| Crystal | System | Method | Remark | Result |
|---|---|---|---|---|
| amorphous Ge33.33O66.67 | P at the O position (PO), mean over sites | HSE06 | this method failed its lab check; a learned potential made the glass | effective U for charge state 0 0.43 eV |
| amorphous ZrO2 | interstitial Co, mean over sites | HSE06 | this method failed its lab check; a learned potential made the glass | effective U for charge state +3 0.86 eV; effective U for charge state +2 2.08 eV; effective U for charge state +1 0.76 eV |